Simulation summary

| Formula | Symmetry | Functional | Result |
|---|---|---|---|
| SiTeS | #12 | r²SCAN+rVV10 | ρ_calc 3.48 g/cm3; decomposition energy (negative if stable) 40 meV atom⁻¹; cohesive energy (E_coh) 3.84 eV atom⁻¹ |
| Ti3NaO2N2 | #166 | r²SCAN | ρ_calc 4.71 g/cm3; decomposition energy (negative if stable) 13 meV atom⁻¹; cohesive energy (E_coh) 6.14 eV atom⁻¹; density of states at the Fermi level 0.38 per eV per atom |